Simulation summary

Q: What does PBEsol+DMFT give for Zr3Co4Zn (space group R-3m)?
A: The γel is 41.120 mJ/(mol K²).

Task: estimate the PBEsol+DMFT result for Zr2NiSbP (space group P63/mmc) (under biaxial strain of +3.6% in the (0001) plane).
Answer: γel 3.695 mJ/(mol K²)

Q: What does PBEsol+DMFT give for La2TiNbGe2 (space group P-4m2) (under biaxial strain of +1% in the (001) plane)?
A: The γel is 18.498 mJ/(mol K²).

Task: estimate the PBEsol+DMFT result for a (110)-oriented surface of ScZrRuIr (space group F-43m) (4.5 Å thick layer).
Answer: γel 3.632 mJ/(mol K²)

Task: estimate the PBEsol+DMFT result for VSnTeS2Se (space group Cm).
Answer: γel 34.122 mJ/(mol K²)

Task: estimate the PBEsol+DMFT result for ScPtNiCu (space group Pmmm).
Answer: γel 2.500 mJ/(mol K²)

Task: estimate the PBEsol+DMFT result for TaCo2In (space group Fm-3m).
Answer: γel 23.920 mJ/(mol K²)

Task: estimate the PBEsol+DMFT result for RuSn2 (space group I4/mcm) (-1.6% biaxial strain in the (100) plane).
Answer: γel 5.391 mJ/(mol K²)